Computed values

We ran r2SCAN on CuNi2S4 [Cmmm, #65] and found that its nearest-neighbour bond length d(Cu–S) is 2.23 Å and its nearest-neighbour bond length d(Ni–S) is 2.23 Å.

We ran r2SCAN on S2SrY [R-3m, #166] and found that its nearest-neighbour bond length d(Y–S) is 2.80 Å and its nearest-neighbour bond length d(Sr–S) is 2.96 Å.

We ran r²SCAN+rVV10 on C10H10F6O [P-1] and found that its nearest-neighbour bond length d(C–H) is 1.08 Å, its nearest-neighbour bond length d(C–O) is 1.21 Å, its distance between nearest carbon atoms is 1.32 Å and its nearest-neighbour bond length d(C–F) is 1.35 Å.

We ran r2SCAN on Hf4MnPd [P4/mmm] and found that its nearest-neighbour bond length d(Hf–Pd) is 2.87 Å and its nearest-neighbour bond length d(Hf–Mn) is 2.94 Å.

We ran r²SCAN+rVV10 on BOS [P1, #1] and found that its nearest-neighbour bond length d(B–O) is 1.37 Å and its nearest-neighbour bond length d(B–S) is 1.83 Å.

We ran r²SCAN+rVV10 on In2GeTe4 [I-42m] and found that its nearest-neighbour bond length d(In–Te) is 2.82 Å and its nearest-neighbour bond length d(Ge–Te) is 2.91 Å.

When CsCuCrF6 [Imma] is calculated with r²SCAN+U, the nearest-neighbour bond length d(Cr–F) is 1.90 Å, the nearest-neighbour bond length d(Cu–F) is 1.90 Å and the nearest-neighbour bond length d(Cs–F) is 3.08 Å.

We ran r²SCAN+rVV10 on InTe6Ti3 [P21/m, #11] and found that its nearest-neighbour bond length d(Ti–Te) is 2.71 Å and its nearest-neighbour bond length d(In–Te) is 3.16 Å.

We ran r²SCAN+rVV10 on Ag2Bi2CaYb [P3m1, #156] and found that its nearest-neighbour bond length d(Ag–Bi) is 2.88 Å, its nearest-neighbour bond length d(Yb–Ag) is 3.11 Å and its nearest-neighbour bond length d(Ca–Ag) is 3.12 Å.

We ran r2SCAN on Al2CrTi3 [Cmmm, #65] and found that its nearest-neighbour bond length d(Ti–Cr) is 2.62 Å and its nearest-neighbour bond length d(Ti–Al) is 2.68 Å.

When PdAu2O4 [P4/ncc] is calculated with r2SCAN, the nearest-neighbour bond length d(Pd–O) is 1.99 Å and the nearest-neighbour bond length d(Au–O) is 2.02 Å.

When PmPuRb2Te4 [P2/m, #10] is calculated with r²SCAN+rVV10, the nearest-neighbour bond length d(Pm–Te) is 3.16 Å, the nearest-neighbour bond length d(Pu–Te) is 3.16 Å and the nearest-neighbour bond length d(Rb–Te) is 3.63 Å.

When HfZn4Zr [Immm, #71] is calculated with r2SCAN, the distance between nearest zinc atoms is 2.47 Å, the nearest-neighbour bond length d(Hf–Zn) is 2.91 Å and the nearest-neighbour bond length d(Zr–Zn) is 2.91 Å.

When La2Pt6Zn [P-3m1] is calculated with r2SCAN, the nearest-neighbour bond length d(Pt–Zn) is 2.56 Å and the nearest-neighbour bond length d(La–Pt) is 2.99 Å.

We ran r2SCAN on Ca2InNRu [P4/mmm, #123] and found that its nearest-neighbour bond length d(Ru–N) is 1.91 Å, its nearest-neighbour bond length d(Ca–N) is 2.53 Å and its nearest-neighbour bond length d(Ca–In) is 3.17 Å.

We ran r²SCAN+U on KGaUBr6 [P-31c] and found that its nearest-neighbour bond length d(U–Br) is 2.80 Å, its nearest-neighbour bond length d(Ga–Br) is 3.09 Å and its nearest-neighbour bond length d(K–Br) is 3.32 Å.

We ran r2SCAN on Ca3Pt3In [Cmcm] and found that its distance between nearest platinum atoms is 2.64 Å, its nearest-neighbour bond length d(Pt–In) is 2.70 Å and its nearest-neighbour bond length d(Ca–Pt) is 3.02 Å.

When MgO12S3Sn [R3c, #161] is calculated with r2SCAN, the nearest-neighbour bond length d(S–O) is 1.44 Å, the nearest-neighbour bond length d(Mg–O) is 2.03 Å and the nearest-neighbour bond length d(Sn–O) is 2.03 Å.

We ran r2SCAN on Ca2Pt6ZnB [R-3m] and found that its nearest-neighbour bond length d(Pt–B) is 2.09 Å, its nearest-neighbour bond length d(Pt–Zn) is 2.55 Å and its nearest-neighbour bond length d(Ca–Pt) is 3.03 Å.

When ErLi3Pm2S6 [C2/m, #12] is calculated with r2SCAN, the nearest-neighbour bond length d(Li–S) is 2.67 Å, the nearest-neighbour bond length d(Er–S) is 2.72 Å and the nearest-neighbour bond length d(Pm–S) is 2.80 Å.

We ran r2SCAN on Ba3EuO9Pa2 [C2, #5] and found that its nearest-neighbour bond length d(Pa–O) is 2.12 Å, its nearest-neighbour bond length d(Eu–O) is 2.42 Å and its nearest-neighbour bond length d(Ba–O) is 2.66 Å.

We ran r²SCAN+rVV10 on GePuRbS3 [P21/m, #11] and found that its nearest-neighbour bond length d(Ge–S) is 2.30 Å, its nearest-neighbour bond length d(Pu–S) is 2.76 Å and its nearest-neighbour bond length d(Rb–S) is 3.34 Å.

We ran r2SCAN on Sr2CuWO6 (strontium copper tungstate) [C2/m, #12] and found that its nearest-neighbour bond length d(W–O) is 1.91 Å, its nearest-neighbour bond length d(Cu–O) is 1.97 Å and its nearest-neighbour bond length d(Sr–O) is 2.48 Å.

We ran r²SCAN+rVV10 on (CH6N3)(BF4) [R3m] and found that its nearest-neighbour bond length d(H–N) is 1.01 Å, its nearest-neighbour bond length d(C–N) is 1.33 Å and its nearest-neighbour bond length d(B–F) is 1.38 Å.

When C16H15Cl2NO2S [P-1, #2] is calculated with r²SCAN+rVV10, the nearest-neighbour bond length d(C–H) is 1.08 Å, the distance between nearest carbon atoms is 1.33 Å, the nearest-neighbour bond length d(C–N) is 1.39 Å, the nearest-neighbour bond length d(O–S) is 1.43 Å and the nearest-neighbour bond length d(C–Cl) is 1.71 Å.

When AgGaPd4 [Cmmm, #65] is calculated with r2SCAN, the nearest-neighbour bond length d(Pd–Ga) is 2.67 Å and the nearest-neighbour bond length d(Pd–Ag) is 2.68 Å.

When AsBaSe3 [Pna21, #33] is calculated with r²SCAN+rVV10, the nearest-neighbour bond length d(As–Se) is 2.32 Å and the nearest-neighbour bond length d(Ba–Se) is 3.29 Å.

When CrIrTe4 [C2/m, #12] is calculated with r²SCAN+rVV10, the nearest-neighbour bond length d(Ir–Te) is 2.66 Å and the nearest-neighbour bond length d(Cr–Te) is 2.70 Å.

When Br6CaSr2 [P42/mnm, #136] is calculated with r²SCAN+rVV10, the nearest-neighbour bond length d(Ca–Br) is 2.89 Å and the nearest-neighbour bond length d(Sr–Br) is 3.02 Å.

When CrInMnO4 [Imma, #74] is calculated with r²SCAN+U, the nearest-neighbour bond length d(Cr–O) is 2.01 Å, the nearest-neighbour bond length d(Mn–O) is 2.04 Å and the nearest-neighbour bond length d(In–O) is 2.15 Å.

When Ag5AuSn2 [Pbam, #55] is calculated with r2SCAN, the nearest-neighbour bond length d(Au–Sn) is 2.92 Å and the distance between nearest silver atoms is 2.95 Å.

We ran r2SCAN on PSn3Zr5 [P63/mcm, #193] and found that its nearest-neighbour bond length d(Zr–P) is 2.61 Å, its distance between nearest zirconium atoms is 2.98 Å and its nearest-neighbour bond length d(Zr–Sn) is 3.01 Å.